DFT results

Calculations on matlockite-type PbFI with PBEsol yield a conduction-band effective mass of 0.36 m_0.
With PBEsol, for the best-conducting or the mean polarisation, we obtain for K3AuC14 (P2, monoclinic) (wavelength: 633, thickness: 10) a lowest plasmon excitation energy (polarization-averaged or polarized along the best-conducting direction) of 1.82 eV.
Calculations on a (11-20)-cut slab of yttrium orthoaluminate (thickness ≈ 8 Å, indices referred to the ordered cell, Se substituted for the outermost O) with HSE06@PBE yield an EA of 3.83 eV.
With r2SCAN, we obtain for NpTa2O6 (P4/mmm, tetragonal) (remark: the magnetic order is undecided) a largest site-resolved magnetic moment of 3.61 Bohr magnetons, a saturation magnetic polarisation Js of 0.35 T, an unsigned degree of spin polarisation at EF of 7 % and an energy of the lowest non-ferromagnetic order relative to the ferromagnetic state of 1 meV per magnetic atom.